{"formula": "YCu", "sg": "Pm-3m", "xc": "PBEsol", "average linear thermal expansion coefficient at 300 K [ppm/K]": 12.87, "thermodynamic Grüneisen parameter γ_th at 300 K": 1.463, "heat capacity at constant pressure (300 K) [J/(mol K)]": 50.34, "standard entropy at 298.15 K [J/(mol K)]": 86.08}